First-principles data

crystal	symmetry	case	functional	electronic specific heat coefficient [mJ/(mol K²)]	observed
monoclinic Ni3 O6 Tl1(010) surface	C2/m	12.7 Å film	PBEsol+DMFT	33.94	-
hexagonal Al5 Rh1	P-62m	-	PBEsol+DMFT	8.238	-
Pt4NiAg	P4/mmm	(110) surface, 3.9 Å film	PBEsol+DMFT	35.904	-
cubic Ni1 S1	Fm-3m	-	PBEsol+DMFT	4.204	Ni1 S1 (nickel arsenide structure, P63/mmc): Sommerfeld coefficient = 7.12 mJ/(mol K²) (metallic phase stabilised by non-stoichiometry)
TaRuCoAl	F-43m	-	PBEsol+DMFT	16.396	-
orthorhombic Ru6 Ta1 Ti1	Pmm2	-	PBEsol+DMFT	23.088	-
TiZn5	Cmmm	-	PBEsol+DMFT	7.638	-
tetragonal Co1 Fe1 Ge2 Sc1	I-4m2	-	PBEsol+DMFT	8.165	-